compound & symmetry & system & method & remark & result \\
\hline
Sr2Pd6AlSi & No. 12 & - & DFT-r2SCAN & - & bulk resistivity times mean free path along the axis where the product is largest 29.3 ×10⁻¹⁶ Ω m² \\
Mg3PdAg2 & No. 164 & - & DFT-r2SCAN & - & average Bader charge of Mg 1.57 e; average Bader charge of Pd -1.86 e; average Bader charge of Ag -1.42 e \\
chromium monosilicide (CrSi) & No. 198 & - & DFT-PBEsol & - & Poisson's ratio (Voigt–Reuss–Hill average) 0.246; polycrystalline longitudinal sound velocity 8.435 km s⁻¹; polycrystalline transverse sound velocity 4.893 km s⁻¹; Debye temperature derived from elastic moduli 711.0 K \\
AlPSiS & No. 156 & 2D form, 3 layers & rVV10 & - & cleaving energy 0.4 J/m^2 \\
In3PAs2 & No. 119 & - & PET-MAD-S 1.6 (machine-learned potential) & without LO-TO splitting & highest phonon wavenumber at q = 0 (without LO–TO splitting) 295 cm^-1 \\
CrPd5Au2 & No. 139 & - & DFT-r2SCAN & - & chromium 3d density of states at the Fermi energy per eV per chromium atom 1.37; palladium 4d density of states at the Fermi energy per eV per palladium atom 0.90; gold 5d density of states at the Fermi energy per eV per gold atom 0.14 \\
bixbyite In2O3 & Ia-3 & - & BLYP & - & ε(0) 13 \\
SrHfV2O8 & No. 12 & - & DFT-r2SCAN & - & elastic constant C11 72.3 GPa; elastic constant C12 43.7 GPa; elastic constant C13 28.6 GPa; elastic constant C22 168 GPa; elastic constant C23 56.1 GPa; elastic constant C33 110 GPa \\
Mo7Al & No. 65 & - & DFT-PBEsol & - & lowest zone-centre optic mode frequency (negative when imaginary) 137.7 cm^-1; λ 0.459; electron mean free path at room temperature 4.779 nm \\
Nd2HfS5 & No. 62 & - & DFT-HSE06 & 4f levels left out & calculated smallest direct gap 1.81 eV; calculated E_gap with SO coupling 1.78 eV; calculated direct gap Eg,dir with spin-orbit coupling included 1.78 eV \\
Y3Ir7Zn2 & No. 166 & - & DFT-r2SCAN & - & yttrium 4d density of states at the Fermi energy per eV per yttrium atom 0.55; iridium 5d density of states at the Fermi energy per eV per iridium atom 0.63; zinc 3d density of states at the Fermi energy per eV per zinc atom 0.024 \\
In2GaBi & No. 11 & - & r2SCAN+rVV10 & - & average Bader charge of In 0.16 e; average Bader charge of Ga -0.14 e; average Bader charge of Bi -0.18 e \\
Rb2(C6HO4Cl2)2(C6H2O4Cl2)·6H2O & No. 2 & - & r2SCAN+rVV10 & - & formation energy per atom -0.8 eV per atom \\
ZnNi2In & P63/mmc & - & SevenNet-0 (machine-learned potential) & - & lowest zone-centre optic mode frequency (negative when imaginary) 70.59 cm^-1 \\
ScNi5 & No. 191 & neutral missing nickel atom, site 2c at 1/3 2/3 0, Ni-rich & DFT-r2SCAN & - & unrelaxed E_form 1.45 eV; net moment change -0.4 Bohr magnetons \\
MnIr5Zn2B2 & No. 127 & - & DFT-r2SCAN & - & net spin moment 0.0 μ_B/atom \\
Rb4Br3F & No. 13 & - & r2SCAN+rVV10 & - & energy separation ΔE to the next valence band 0.02 eV \\
ordered In0.6Ga0.4As0.8Sb0.2 & No. 160 & - & PET-OMAD-S (machine-learned potential) & - & lowest zone-centre optic mode frequency (negative when imaginary) 13.02 cm^-1 \\
monoclinic SrBiO3 & - & nitrogen-for-oxygen substitution, site 4e at 0.23 0.69 0.45, in equilibrium with the phases into which the crystal would decompose & r2SCAN with HSE06 band edges & further charges may be stable & E_form at the VBM (q = +1) 4.17 eV; E_form at the VBM (q = -1) 5.47 eV \\
LiYMgB2N4 & No. 10 & - & PBEsol, at the ground state's structure & - & Ce(III) 5d level depth below EC (est.) 0.39 eV \\
Ca3FeN3 & No. 63 & - & DFT-r2SCAN & - & avg. Bader vol. (Ca) 12.9 Å3; avg. Bader vol. (Fe) 15.8 Å3; avg. Bader vol. (N) 17.3 Å3 \\
non-crystalline Ti33.33O66.67 (at.%) & - & hafnium-for-titanium substitution & DFT-HSE06 & this method missed its lab check; a learned potential made the glass & 1σ site-to-site variation in the vertical trap level above EV, charge state change +1 to 0 0.22 eV \\
BaGa2Ge2 & I4/mmm & (100) surface, 17.8 Å film & DFT-PBEsol & - & E_surf 0.6 J/m^2 \\
La5AgS8 & I-4 & - & DFT-r2SCAN & - & shear modulus G 28.6 GPa; modulus of elasticity in tension 75.4 GPa; lateral contraction ratio ν 0.32; ρ 5.28 g/cm^3; bulk modulus 69.0 GPa; universal anisotropy index (5G_V/GR + KV/KR − 6) 0.56 \\